Simulation summary

WMo2Ni3Pd3 in Pmmn; DFT-r2SCAN; volume of the conventional unit cell: 486.7 Å³; number of atoms in the cell: 36; volume per atom: 13.52 Å³
ceria (CeO₂); r2SCAN+rVV10; cell volume: 159.4 Å³; number of formula units Z: 4; volume per atom: 13.28 Å³
orthorhombic Lu₂HfO₅ (lutetium hafnium oxide) in Cmcm; DFT-r2SCAN; conventional cell volume (Z = 4): 474.1 Å³
triclinic C₆N₃S₂F₈ in P1̄; r2SCAN+rVV10; volume of the unit cell: 477.3 Å³; number of atoms in the cell: 38